First-principles data

[r²SCAN] tetragonal Ni6GaAs (P4/mmm): free-carrier plasma frequency = 2.14 eV, rms band velocity at the Fermi level = 1.87 ×10⁵ m/s, λ × ρ0 = 22.5 ×10⁻¹⁶ Ω m², ħω_p,min = 1.96 eV, highest plasma frequency ωp in any direction = 2.22 eV, figure of merit ρλ along the optimal transport axis = 21.0 ×10⁻¹⁶ Ω m²
[r²SCAN] CaNi2Ga2 (P4/nmm): free-carrier plasma frequency = 4.78 eV, rms band velocity at the Fermi level = 4.94 ×10⁵ m/s, λ × ρ0 = 11.3 ×10⁻¹⁶ Ω m², ħω_p,min = 3.75 eV, highest plasma frequency ωp in any direction = 5.22 eV, figure of merit ρλ along the optimal transport axis = 9.30 ×10⁻¹⁶ Ω m²
[r²SCAN] monoclinic Li5CmO5 (C2/m): free-carrier plasma frequency = 1.84 eV, rms band velocity at the Fermi level = 2.20 ×10⁵ m/s, λ × ρ0 = 49.4 ×10⁻¹⁶ Ω m², ħω_p,min = 0.38 eV, highest plasma frequency ωp in any direction = 3.01 eV, figure of merit ρλ along the optimal transport axis = 25.9 ×10⁻¹⁶ Ω m²
[r²SCAN] orthorhombic Ti2S (Pnma): free-carrier plasma frequency = 2.73 eV, rms band velocity at the Fermi level = 2.40 ×10⁵ m/s, λ × ρ0 = 17.6 ×10⁻¹⁶ Ω m², ħω_p,min = 2.45 eV, highest plasma frequency ωp in any direction = 2.95 eV, figure of merit ρλ along the optimal transport axis = 15.9 ×10⁻¹⁶ Ω m²